DFT results

r²SCAN run on Sm5Tl3 (space group I4/mcm) (remark: 4f levels left out) finished: density of states at the Fermi energy = 0.55 per eV per atom, unrenormalised electronic heat capacity coefficient = 10.32 mJ/(mol K²), mass density = 9.48 g/cm^3, M_tot (excl. 4f) = 1.09 μB per formula unit, DOS at the Fermi level (SOC included) = 0.61 per eV per atom
r²SCAN run on NdS3Yb (space group Cmcm) (remark: 4f levels left out) finished: density of states at the Fermi energy = 0.16 per eV per atom, unrenormalised electronic heat capacity coefficient = 1.85 mJ/(mol K²), mass density = 5.89 g/cm^3, net magnetisation (Nd-4f moments not included) = 0.00 μB per formula unit, DFT+SOC formation energy = -2.231 eV per atom
r2SCAN+rVV10 run on PrS6Yb3 (space group P21/m) finished: density of states at the Fermi energy = 0.51 per eV per atom, unrenormalised electronic heat capacity coefficient = 12.1 mJ/(mol K²), mass density = 6.19 g/cm^3, net magnetisation (Pr-4f moments not included) = 0.00 μB per formula unit
r²SCAN run on amorphous W80La20 (remark: a learned potential made the glass; the alloy has partly unmixed) finished: DOS at E_F = 0.85 per eV per atom, bare Sommerfeld coefficient = 2.4 ×10⁻⁴ k_B/K per atom
r²SCAN run on amorphous Ni57.5Nb42.5 (remark: a learned potential made the glass) finished: DOS at E_F = 0.87 per eV per atom, bare Sommerfeld coefficient = 2.4 ×10⁻⁴ k_B/K per atom
r²SCAN run on Cu–Zr–Zn–Si amorphous alloy (31 at.% Cu, 27 at.% Zr, 26 at.% Zn and 16 at.% Si) (remark: a learned potential made the glass; some cells are partly ordered) finished: DOS at E_F = 0.46 per eV per atom, bare Sommerfeld coefficient = 1.3 ×10⁻⁴ k_B/K per atom
r²SCAN run on Zr–Ta amorphous alloy (66 at.% Zr and 34 at.% Ta) (remark: a learned potential made the glass; some cells are partly ordered) finished: DOS at E_F = 1.1 per eV per atom, bare Sommerfeld coefficient = 3.1 ×10⁻⁴ k_B/K per atom
r²SCAN run on Cu–La–Mg amorphous alloy (64 at.% Cu, 23 at.% La and 13 at.% Mg) (remark: a learned potential made the glass) finished: DOS at E_F = 0.55 per eV per atom, bare Sommerfeld coefficient = 1.6 ×10⁻⁴ k_B/K per atom
r²SCAN run on Ni–Nb–Si amorphous alloy (52 at.% Ni, 19 at.% Nb and 29 at.% Si) (remark: a learned potential made the glass) finished: DOS at E_F = 0.59 per eV per atom, bare Sommerfeld coefficient = 1.7 ×10⁻⁴ k_B/K per atom
r²SCAN run on Ni–Cu–Si amorphous alloy (63 at.% Ni, 9 at.% Cu and 28 at.% Si) (remark: a learned potential made the glass; some cells are partly ordered) finished: DOS at E_F = 0.54 per eV per atom, bare Sommerfeld coefficient = 1.6 ×10⁻⁴ k_B/K per atom
r²SCAN run on a-W–Ni–B–P (33 at.% W, 25 at.% Ni, 17 at.% B and 25 at.% P) (remark: a learned potential made the glass) finished: DOS at E_F = 0.43 per eV per atom, bare Sommerfeld coefficient = 1.2 ×10⁻⁴ k_B/K per atom
r²SCAN run on CaTiLa amorphous alloy (atomic ratio Ca:Ti:La = 70:20:10) (remark: a learned potential made the glass; the alloy has partly unmixed; some cells are partly ordered) finished: DOS at E_F = 1.3 per eV per atom, bare Sommerfeld coefficient = 3.6 ×10⁻⁴ k_B/K per atom
r2SCAN+rVV10 run on Se3SmYb (space group Cmcm) (remark: 4f levels left out) finished: density of states at the Fermi energy = 0.33 per eV per atom, unrenormalised electronic heat capacity coefficient = 3.90 mJ/(mol K²), mass density = 7.25 g/cm^3, net magnetisation (Sm-4f moments not included) = 0.00 μB per formula unit, DFT+SOC formation energy = -2.059 eV per atom
r²SCAN run on a-Ti–Si–N (55 at.% Ti, 20 at.% Si and 25 at.% N) (remark: a learned potential made the glass) finished: DOS at E_F = 0.53 per eV per atom, bare Sommerfeld coefficient = 1.6 ×10⁻⁴ k_B/K per atom
r²SCAN run on hexagonal Laves phase Os2Sm (remark: 4f levels left out) finished: density of states at the Fermi energy = 0.98 per eV per atom, unrenormalised electronic heat capacity coefficient = 6.90 mJ/(mol K²), mass density = 16.01 g/cm^3, DOS at the Fermi level (SOC included) = 0.95 per eV per atom
r²SCAN run on W–Zn amorphous alloy (62 at.% W and 38 at.% Zn) (remark: a learned potential made the glass; some cells are partly ordered) finished: DOS at E_F = 0.49 per eV per atom, bare Sommerfeld coefficient = 1.4 ×10⁻⁴ k_B/K per atom
r²SCAN run on NiPd amorphous alloy (atomic ratio Ni:Pd = 70:30) (remark: a learned potential made the glass; some cells are partly ordered) finished: DOS at E_F = 2.6 per eV per atom, bare Sommerfeld coefficient = 7.3 ×10⁻⁴ k_B/K per atom
r2SCAN+U run on Eu2Mo2O7 (space group R-3m) finished: density of states at the Fermi energy = 0.69 per eV per atom, unrenormalised electronic heat capacity coefficient = 17.8 mJ/(mol K²), mass density = 7.11 g/cm^3
r²SCAN run on Cu–Nb–Ni–Ti–Zr amorphous alloy (25 at.% Cu, 18.8 at.% Nb, 18.8 at.% Ni, 18.8 at.% Ti and 18.8 at.% Zr) (remark: a learned potential made the glass) finished: DOS at E_F = 0.88 per eV per atom, bare Sommerfeld coefficient = 2.5 ×10⁻⁴ k_B/K per atom
r2SCAN+U run on AmMoO6Ra2 (space group Fmmm) finished: density of states at the Fermi energy = 0.03 per eV per atom, unrenormalised electronic heat capacity coefficient = 0.6 mJ/(mol K²), mass density = 9.27 g/cm^3, DFT+SOC formation energy = -2.859 eV per atom, DOS at the Fermi level (SOC included) = 0.06 per eV per atom
r2SCAN+rVV10 run on DyNpPo4 (space group Imm2) (remark: 4f levels left out) finished: density of states at the Fermi energy = 0.40 per eV per atom, unrenormalised electronic heat capacity coefficient = 5.64 mJ/(mol K²), mass density = 10.24 g/cm^3, M_tot (excl. 4f) = 3.69 μB per formula unit, DOS at the Fermi level (SOC included) = 0.56 per eV per atom
r²SCAN run on GaSm (space group Cmcm) finished: density of states at the Fermi energy = 0.68 per eV per atom, unrenormalised electronic heat capacity coefficient = 3.20 mJ/(mol K²), mass density = 7.22 g/cm^3, M_tot (excl. 4f) = 0.29 μB per formula unit
r²SCAN run on NiZr amorphous alloy (atomic ratio Ni:Zr = 50:50) (remark: a learned potential made the glass) finished: DOS at E_F = 0.85 per eV per atom, bare Sommerfeld coefficient = 2.4 ×10⁻⁴ k_B/K per atom
r²SCAN run on W–Ti–Si amorphous alloy (70 at.% W, 11 at.% Ti and 19 at.% Si) (remark: a learned potential made the glass; some cells are partly ordered) finished: DOS at E_F = 0.59 per eV per atom, bare Sommerfeld coefficient = 1.7 ×10⁻⁴ k_B/K per atom